| formula | symmetry | functional | elastic constant (C11) [GPa] | elastic constant (C12) [GPa] | elastic constant (C13) [GPa] | elastic constant (C33) [GPa] | elastic constant (C44) [GPa] | elastic constant (C14) [GPa] |
|---|---|---|---|---|---|---|---|---|
| O13 Ti8 | R-3 | r2SCAN+U | 237 | 118 | 128 | 242 | 84.6 | 11.1 |